Calculated properties

According to r2SCAN+rVV10 shifted to the HSE06 gap, tetragonal Tl2CeS2Br2 (I4/mmm) has a computed blueshift of the absorption onset from the bandgap of 0.04 eV, a direct-transition absorption onset at α = 10 × 10⁴ cm⁻¹ of 2.43 eV, a linear absorption coefficient (direct transitions, 589 nm) of 4.9 per μm and a η_max of an ideal 0.5 μm thick solar cell (direct transitions only) of 28.5 %. At the r2SCAN+rVV10 shifted to the HSE06 gap level, In4GaBr5 (I4/m) shows a computed blueshift of the absorption onset from the bandgap of 0.01 eV, a direct-transition absorption onset at α = 10 × 10⁴ cm⁻¹ of 2.74 eV, a linear absorption coefficient (direct transitions, 589 nm) of 4.1 per μm and a η_max of an ideal 0.5 μm thick solar cell (direct transitions only) of 24.7 %.